Formula & Space group & Case & Theory & Remark & Result \\
\hline
GaSbSn$_{2}$ & #122 & - & r2SCAN+rVV10 & - & elongation of the equilibrium shape 1; flatness of the equilibrium shape 1.02; mean surface energy of the equilibrium shape 0.65 J/m²; formation energy of a 5 nm particle 0.145 eV per atom; sphericity of the equilibrium shape 0.94; share of the equilibrium shape on {001} 4 % \\
Cs$_{3}$PSe$_{7}$Sn & #2 & - & r2SCAN+rVV10 & - & mean electron mass 1.10 m_e \\
La2Ga2O2Se3S & Pmc21 & - & HSE12s+SOC & - & hole mass (harmonic mean over directions) 0.487 m_e; energy of mixing from LaGaOS2 and LaGaOSe2 in the Pbcm structure 6.902 meV/atom \\
CaF$_{6}$Na$_{2}$Pb & #146 & - & hybrid DFT (HSE06) & - & theoretical band gap 6.17 eV \\
Ca$_{3}$La$_{3}$Sn$_{4}$ & #38 & - & DFT (r2SCAN) & - & states at the Fermi level per eV per atom of its element (Ca 3d) 0.23; states at the Fermi level per eV per atom of its element (La 5d) 0.62; states at the Fermi level per eV per atom of its element (La 4f) 0.043; states at the Fermi level per eV per atom of its element (Sn 5s) 0.005; states at the Fermi level per eV per atom of its element (Sn 5p) 0.12 \\
Co$_{3}$Ga$_{4}$Sc$_{2}$ & #69 & - & DFT (r2SCAN) & - & resistivity times mean free path along worst axis 35.3 ×10⁻¹⁶ Ω m² \\
GeSiAsP & P3m1 & - & r2SCAN+rVV10 & - & mean phonon frequency (Ge) 202 cm-1; mean phonon frequency (Si) 334 cm-1; mean phonon frequency (As) 178 cm-1; mean phonon frequency (P) 278 cm-1 \\
CoLa$_{2}$O$_{8}$Ru & #2 & - & r2SCAN+U & - & Neel temperature 19 K; mean field temperature 38 K; Curie Weiss temperature -28 K; magnon bandwidth 29 meV; fastest magnon speed 3.1 km/s; slowest magnon speed 1.0 km/s \\
NaCaHgSb & F-43m & - & PET-OMAD-S (machine-learned potential) & - & energy of formation -0.63 eV/atom \\
AgLaLi$_{2}$P$_{2}$ & #164 & +3% strain along [0001], no Poisson relaxation & hybrid DFT (HSE06) & doubtful: the k-points may have missed a band edge, or a crossing of bands & theoretical band gap 0.84 eV \\
Ge$_{2}$Ni$_{2}$Tb & #139 & - & DFT (r2SCAN) & - & interband ε2 (0.5 eV) 56; interband ε2 (0.75 eV) 31; interband ε2 (1 eV) 19; interband ε2 (1.25 eV) 12; interband ε2 (1.5 eV) 11; interband ε2 (2 eV) 8.9 \\
NiCo2(PO4)2 & C2/m & - & r2SCAN+U & - & theoretical band gap 3.02 eV \\
Nb$_{4}$Ti$_{4}$Zn & #139 & (100) facet, 4.7 Å thick film & PET-MAD-S 1.6 (machine-learned potential) & - & surface energy 2.30 J/m2 \\
ClF$_{3}$Tc & #136 & - & r2SCAN+rVV10 & - & largest atomic moment 1.50 μB; magnetisation 0.00 T; lead of parallel spins over the best other order -47 meV per magnetic atom \\
BaN$_{4}$U$_{2}$ & #227 & - & DFT (r2SCAN) & - & field gradient Vzz (Ba) 0.00 ×10²¹ V/m²; field gradient Vzz (N) 0.013 ×10²¹ V/m²; field gradient's asymmetry (N) 0.00; quadrupole coupling size (N) 0.0064 MHz; highest NQR line (N) 0.0048 MHz \\
Y11Sn10 & I4/mmm & 119Sn Mössbauer spectrum & DFT (r2SCAN) & - & mean isomer shift against CaSnO3 or SnO2 1.88 mm/s \\
Ca$_{2}$La$_{2}$Ru & #123 & - & DFT (r2SCAN) & - & density of states within about 0.4 eV of the Fermi level 0.907 states/eV per atom \\
a-Sb$_{33}$Te$_{52}$Se$_{15}$ & - & - & r2SCAN with HSE06's shift & a learned potential made the glass & refractive index at 1550 nm 4.775 \\
HgCd2ZnSe4 & P-42m & - & r2SCAN+rVV10 & - & density 6.22 g/cm³; energy above competing phases 17 meV/atom; cohesive energy 2.60 eV/atom \\
Zr9Zn4O3 & P63/mmc & - & DFT (r2SCAN) & - & electrons per atom (filled shells, Zr 4d) 3.1; band centre from the Fermi level (filled shells, Zr 4d) -1.86 eV; electrons per atom (filled shells, Zn 3d) 9.9; band centre from the Fermi level (filled shells, Zn 3d) -7.16 eV; electrons per atom (filled shells, O 2p) 4.8; band centre from the Fermi level (filled shells, O 2p) -7.24 eV \\
MgGa2V3O8 & C2/m & - & r2SCAN+U & - & density 5.07 g/cm³ \\
Ca3BiTe4 & I4/mmm & - & r2SCAN+rVV10 & - & energy of formation -1.42 eV/atom \\
perovskite potassium trifluorozincate & #221 & Na on the K site ($\mathrm{Na_{K}}$), site fraction 1/8 & HSE06@PBE & - & theoretical widest gap near the Fermi level 6.235 eV; theoretical gap between filled and empty levels 6.235 eV \\
GaPt$_{5}$Sc & #123 & - & DFT (r2SCAN) & - & electrons per atom (filled shells, Ga 4p) 2.4; band centre from the Fermi level (filled shells, Ga 4p) -3.73 eV \\